Calculated properties

Au2O(SeO3)2 [Pba2], F on O's site, site 2a at 0 0 0.69 by r2SCAN+rVV10 with HSE06 band edges (remark: further charges may be stable) → zero phonon line (hole capture at charge 0) 1.64 eV, relaxation energy (hole capture at charge 0) 0.66 eV, mean phonon energy (hole capture at charge 0) 49 meV, lower bound on the Huang Rhys factor (hole capture at charge 0) 13.5, classical barrier to nonradiative capture (hole capture at charge 0) 0.36 eV, emission peak if radiative (hole capture at charge 0) 0.98 eV
CsRb2CdH5 [I4/mcm], In on the Cd site by r2SCAN with HSE06 band edges → zero phonon line (hole capture at charge 0) 2.75 eV, relaxation energy (hole capture at charge 0) 1.68 eV, mean phonon energy (hole capture at charge 0) 96 meV, classical barrier to nonradiative capture (hole capture at charge 0) 0.17 eV, emission peak if radiative (hole capture at charge 0) 1.07 eV, emission width at 300 K (hole capture at charge 0) 0.97 eV
KNdS2 [R-3m], missing Nd atom by r2SCAN+rVV10 with HSE06 band edges (remark: further charges may be stable) → zero phonon line (electron capture at charge -2) 1.57 eV, relaxation energy (electron capture at charge -2) 0.61 eV, mean phonon energy (electron capture at charge -2) 23 meV, lower bound on the Huang Rhys factor (electron capture at charge -2) 26.8, classical barrier to nonradiative capture (electron capture at charge -2) 0.37 eV, emission peak if radiative (electron capture at charge -2) 0.96 eV
Ba2GeSb4S10 [P42/mbc], As on Ge's site by r2SCAN+rVV10 with HSE06 band edges → zero phonon line (electron capture at charge 0) 0.93 eV, relaxation energy (electron capture at charge 0) 0.70 eV, mean phonon energy (electron capture at charge 0) 24 meV, lower bound on the Huang Rhys factor (electron capture at charge 0) 29.5, classical barrier to nonradiative capture (electron capture at charge 0) 0.02 eV
magnesium boron nitride [P6_3/mmc], N on the B site by r2SCAN with HSE06 band edges → zero phonon line (electron capture at charge +1) 2.01 eV, relaxation energy (electron capture at charge +1) 1.35 eV, mean phonon energy (electron capture at charge +1) 92 meV, classical barrier to nonradiative capture (electron capture at charge +1) 0.08 eV
BiCuW2O8 [P-1], N on the O site, on the 2i (0.46, 0.3, 0.52) site by r2SCAN with HSE06 band edges (remark: further charges may be stable) → zero phonon line (electron capture at charge 0) 1.78 eV, relaxation energy (electron capture at charge 0) 0.54 eV, mean phonon energy (electron capture at charge 0) 45 meV, classical barrier to nonradiative capture (electron capture at charge 0) 0.72 eV, emission peak if radiative (electron capture at charge 0) 1.24 eV, emission width at 300 K (electron capture at charge 0) 0.44 eV
Al2SiO5 [Pnnm], Ti on the Al site, Wyck. 4e, frac. coords [0, 0, 0.24] by r2SCAN with HSE06 band edges → zero phonon line (hole capture at charge 0) 3.95 eV, relaxation energy (hole capture at charge 0) 1.23 eV, mean phonon energy (hole capture at charge 0) 89 meV, lower bound on the Huang Rhys factor (hole capture at charge 0) 13.9, classical barrier to nonradiative capture (hole capture at charge 0) 1.50 eV, emission peak if radiative (hole capture at charge 0) 2.72 eV
olivine-type magnesium thioaluminate, Li on the Mg site by r2SCAN with HSE06 band edges → zero phonon line (electron capture at charge 0) 3.17 eV, relaxation energy (electron capture at charge 0) 0.72 eV, mean phonon energy (electron capture at charge 0) 39 meV, lower bound on the Huang Rhys factor (electron capture at charge 0) 18.7, classical barrier to nonradiative capture (electron capture at charge 0) 2.06 eV, emission peak if radiative (electron capture at charge 0) 2.44 eV
ordered In0.25Al0.75Sb [P-43m], missing Sb atom by r2SCAN+rVV10 with HSE06 band edges (remark: further charges may be stable) → zero phonon line (electron capture at charge +1) 0.93 eV, relaxation energy (electron capture at charge +1) 0.39 eV, mean phonon energy (electron capture at charge +1) 12 meV, lower bound on the Huang Rhys factor (electron capture at charge +1) 32.1, classical barrier to nonradiative capture (electron capture at charge +1) 0.19 eV, emission peak if radiative (electron capture at charge +1) 0.54 eV
barium hexafluorosilicate [R-3m], missing F atom by r2SCAN with HSE06 band edges → zero phonon line (hole capture at charge 0) 6.66 eV, relaxation energy (hole capture at charge 0) 2.75 eV, mean phonon energy (hole capture at charge 0) 61 meV, lower bound on the Huang Rhys factor (hole capture at charge 0) 45.2, classical barrier to nonradiative capture (hole capture at charge 0) 1.39 eV, emission peak if radiative (hole capture at charge 0) 3.91 eV
zincite (zinc oxide), missing Zn atom by HSE06 → zero phonon line (electron capture at charge -1) 1.47 eV, relaxation energy (electron capture at charge -1) 0.56 eV, mean phonon energy (electron capture at charge -1) 50 meV, lower bound on the Huang Rhys factor (electron capture at charge -1) 11.0, classical barrier to nonradiative capture (electron capture at charge -1) 0.38 eV, emission peak if radiative (electron capture at charge -1) 0.92 eV
ordered Mg0.5Zn0.5Se [P-4m2], missing Se atom by r2SCAN+rVV10 with HSE06 band edges → zero phonon line (electron capture at charge +1) 1.51 eV, relaxation energy (electron capture at charge +1) 1.16 eV, mean phonon energy (electron capture at charge +1) 16 meV, lower bound on the Huang Rhys factor (electron capture at charge +1) 75.0, classical barrier to nonradiative capture (electron capture at charge +1) 0.03 eV
2H-molybdenum diselenide, interstitial H atom by HSE06 → zero phonon line (hole capture at charge 0) 0.96 eV, relaxation energy (hole capture at charge 0) 0.38 eV, mean phonon energy (hole capture at charge 0) 44 meV, lower bound on the Huang Rhys factor (hole capture at charge 0) 8.6, classical barrier to nonradiative capture (hole capture at charge 0) 0.22 eV, emission peak if radiative (hole capture at charge 0) 0.57 eV
norsethite barium magnesium carbonate [R-3c], Li on the Mg site by r2SCAN with HSE06 band edges (remark: further charges may be stable) → zero phonon line (electron capture at charge 0) 4.96 eV, relaxation energy (electron capture at charge 0) 1.41 eV, mean phonon energy (electron capture at charge 0) 76 meV, classical barrier to nonradiative capture (electron capture at charge 0) 2.24 eV, emission peak if radiative (electron capture at charge 0) 3.55 eV, emission width at 300 K (electron capture at charge 0) 0.81 eV
SiO2 [I-42d], P on Si's site by r2SCAN with HSE06 band edges (remark: further charges may be stable) → zero phonon line (hole capture at charge -1) 6.22 eV, relaxation energy (hole capture at charge -1) 1.94 eV, mean phonon energy (hole capture at charge -1) 80 meV, lower bound on the Huang Rhys factor (hole capture at charge -1) 24.1, classical barrier to nonradiative capture (hole capture at charge -1) 2.36 eV, emission peak if radiative (hole capture at charge -1) 4.28 eV
ordered Hf0.5Zr0.5O2 [P2_1], B on the Zr site by DD-RSH-CAM → zero phonon line (electron capture at charge 0) 4.68 eV, mean phonon energy (electron capture at charge 0) 59 meV, emission width at 300 K (electron capture at charge 0) 0.81 eV